copper mercury iodide (Cu2HgI4) (I-4); r²SCAN+D4; conventional cell volume (Z = 2): 459.2 Å³
CsHgIS (P21/m); r²SCAN+rVV10; conventional cell volume: 285.5 Å³; number of formula units Z: 2
V14MoIr (P4/mmm); r2SCAN; conventional cell volume: 214.1 Å³; number of atoms in the cell: 16
Mn2Ni3Si3 (P63/mmc); r2SCAN; conventional cell volume (Z = 6): 560.6 Å³
gallium arsenate (GaAsO4) (P21/c); r2SCAN; conventional cell volume (12 atoms): 114.3 Å³
AuCuO8Re2 (I-4); PBEsol; conventional cell volume: 313.5 Å³; number of formula units Z: 2; volume per atom: 13.06 Å³
orthorhombic copper germanium selenide (Imm2); r2SCAN; conventional cell volume: 259.0 Å³; number of formula units Z: 2
PdPuZn (Imma); PBEsol; conventional cell volume (Z = 4): 214.3 Å³